Calculated properties

Y4Ga5Si2 (yttrium gallium silicide) (P2/m) | r2SCAN | ħω_p (intraband, unscreened) 3.74 eV | minimum unscreened plasma energy over polarizations 3.57 eV | lowest plasmon energy 14.30 eV | α_s (opaque sample) 44 % | visible transmittance T_vis at a film thickness of 10 nm 26 % | spectral width of the hyperbolic regime 0.00 eV
Ca2InN (R-3m) | r2SCAN | ħω_p (intraband, unscreened) 3.59 eV | minimum unscreened plasma energy over polarizations 0.75 eV | lowest plasmon energy 11.11 eV | plasmonic quality factor −ε_1/ε_2 at 633 nm 0.97 | α_s (opaque sample) 43 %
Ra2LuIrO6 (radium lutetium iridium oxide) (Fm-3m) | r2SCAN | ħω_p (intraband, unscreened) 1.59 eV | lowest plasmon energy 0.93 eV | optical transparency window width ΔE above the plasmon 0.94 eV | α_s (opaque sample) 78 % | visible transmittance T_vis at a film thickness of 10 nm 71 % | average imaginary part of the interband relative permittivity (800–2500 nm) 0.36
La-Pt-Zn compound La2Pt3Zn6 (P-62m) | r2SCAN | ħω_p (intraband, unscreened) 4.05 eV | minimum unscreened plasma energy over polarizations 3.50 eV | lowest plasmon energy 11.74 eV | plasmonic quality factor −ε_1/ε_2 at 633 nm 0.52 | α_s (opaque sample) 34 % | visible transmittance T_vis at a film thickness of 10 nm 27 %
CuNiTe4 (copper nickel telluride) (C2/m) | r2SCAN | ħω_p (intraband, unscreened) 4.82 eV | minimum unscreened plasma energy over polarizations 3.71 eV | lowest plasmon energy 17.57 eV | plasmonic quality factor −ε_1/ε_2 at 633 nm 0.91 | α_s (opaque sample) 29 % | visible transmittance T_vis at a film thickness of 10 nm 28 %
Ti-Pt-Cu compound Ti2Pt2Cu (P4/mbm) | r2SCAN | ħω_p (intraband, unscreened) 3.75 eV | minimum unscreened plasma energy over polarizations 3.14 eV | lowest plasmon energy 11.80 eV | α_s (opaque sample) 43 % | visible transmittance T_vis at a film thickness of 10 nm 22 % | spectral width of the hyperbolic regime 0.00 eV
Ta3S4 (tantalum sulfide) (P63/m) | r2SCAN | ħω_p (intraband, unscreened) 1.94 eV | minimum unscreened plasma energy over polarizations 0.81 eV | lowest plasmon energy 22.15 eV | α_s (opaque sample) 58 % | visible transmittance T_vis at a film thickness of 10 nm 35 % | spectral width of the hyperbolic regime 0.07 eV
Y2Ga3Si2 (C2/m) | r2SCAN | ħω_p (intraband, unscreened) 4.55 eV | minimum unscreened plasma energy over polarizations 4.18 eV | lowest plasmon energy 14.84 eV | plasmonic quality factor −ε_1/ε_2 at 633 nm 0.07 | α_s (opaque sample) 37 % | visible transmittance T_vis at a film thickness of 10 nm 15 %